hexagonal NaZrMnH<sub>6</sub> (P6<sub>3</sub>mc) by r2SCAN -> cell volume V 138.1 Å³, number of formula units Z 2
HfNb4C5 (I4/m) by r2SCAN -> cell volume V (20 atoms) 229.4 Å³, volume per atom 11.47 Å³
BiTe3 (R3m) by PET-OMat-S (machine-learned potential) -> cell volume V (hexagonal axes) 398.1 Å³, number of atoms in the cell 12
Ti2W5 (Fmmm) by PBEsol -> cell volume V (Z = 4) 439.0 Å³, volume per atom 15.68 Å³